With r2SCAN, we obtain for ScZr3C2Te2 [P3m1] a L* of 68, an a* value of 3, a b* value of 2 and a colour coordinate C* (CIELAB) of 3.

With r2SCAN+rVV10, we obtain for BaSr3Pt [I4mm] a L* of 79, an a* value of -1, a b* value of 12 and a colour coordinate C* (CIELAB) of 12.

Calculations on La6CTe5 [C2/m] with r2SCAN+rVV10 yield a L* of 53, an a* value of 3, a b* value of -9 and a colour coordinate C* (CIELAB) of 10.

With r2SCAN+rVV10, we obtain for La2YScBi4 [P2/m] a L* of 70, an a* value of 1, a b* value of -2 and a colour coordinate C* (CIELAB) of 2.

With r2SCAN, we obtain for Sc3RuPt2Ga3 [P-62m] a L* of 73, an a* value of 2, a b* value of -3 and a colour coordinate C* (CIELAB) of 3.

With r2SCAN, we obtain for BaYMn2S5 [P4/mmm] a L* of 57, an a* value of 0.00, a b* value of -9 and a colour coordinate C* (CIELAB) of 9.

Calculations on La5Al2 [Ibam] with r2SCAN yield a L* of 85, an a* value of -2, a b* value of 2 and a colour coordinate C* (CIELAB) of 2.

Calculations on ScHfInGa [P4mm] with r2SCAN yield a L* of 76, an a* value of -1, a b* value of 2 and a colour coordinate C* (CIELAB) of 2.

With r2SCAN, we obtain for PdAl2 [Pnma] a L* of 81, an a* value of -1, a b* value of -1 and a colour coordinate C* (CIELAB) of 2.

With r2SCAN, we obtain for Hf2MoB2 [Immm] a L* of 77, an a* value of 3, a b* value of -1 and a colour coordinate C* (CIELAB) of 3.

Calculations on TaRu2 [Pnma] with r2SCAN yield a L* of 81, an a* value of -1, a b* value of 1 and a colour coordinate C* (CIELAB) of 1.

Calculations on Li2AuTl [F-43m] with r2SCAN yield a L* of 92, an a* value of -7, a b* value of 23 and a colour coordinate C* (CIELAB) of 24.

With r2SCAN, we obtain for Ta2WFe [Fm-3m] a L* of 84, an a* value of -2, a b* value of 5 and a colour coordinate C* (CIELAB) of 5.

With r2SCAN, we obtain for Sc2ZnGa8 [P4/mmm] a L* of 87, an a* value of 0.00, a b* value of 0.00 and a colour coordinate C* (CIELAB) of 0.00.

Calculations on Ag2Al5 [R-3m] with r2SCAN yield a L* of 91, an a* value of 2, a b* value of -2 and a colour coordinate C* (CIELAB) of 3.

With r2SCAN+rVV10, we obtain for Bi2Ta3Se6 [P6_3/mcm] a L* of 66, an a* value of 0.00, a b* value of 0.00 and a colour coordinate C* (CIELAB) of 0.00.

With r2SCAN, we obtain for ScNi2In [P6_3/mmc] a L* of 71, an a* value of 10, a b* value of -3 and a colour coordinate C* (CIELAB) of 10.

Calculations on AlIrO4 [Cmmm] with r2SCAN yield a L* of 57, an a* value of -5, a b* value of -5 and a colour coordinate C* (CIELAB) of 7.

Calculations on Ba4IrI2Br [P2/m] with r2SCAN+rVV10 yield a L* of 54, an a* value of -1, a b* value of -9 and a colour coordinate C* (CIELAB) of 9.

With r2SCAN, we obtain for Ti7TaC8 [Fm-3m] a L* of 73, an a* value of 2, a b* value of -2 and a colour coordinate C* (CIELAB) of 2.

Calculations on ScSn2 [Cmmm] with r2SCAN yield a L* of 82, an a* value of 0.00, a b* value of 1 and a colour coordinate C* (CIELAB) of 1.

Calculations on Y6PtTe5 [C2/m] with r2SCAN+rVV10 yield a L* of 58, an a* value of 3, a b* value of -1 and a colour coordinate C* (CIELAB) of 3.

Calculations on Ba2CuGe2Si [Fmmm] with r2SCAN yield a L* of 71, an a* value of -1, a b* value of 3 and a colour coordinate C* (CIELAB) of 4.

Calculations on ZrNiRhZn [F-43m] with r2SCAN yield a L* of 74, an a* value of -5, a b* value of -3 and a colour coordinate C* (CIELAB) of 6.